Calculated properties

At the DFT-r2SCAN level, orthorhombic SrPbSiO$_{4}$ in #19 shows a conventional cell volume of 410.5 Å³, a number of formula units Z of 4 and a volume per atom of 14.66 Å³.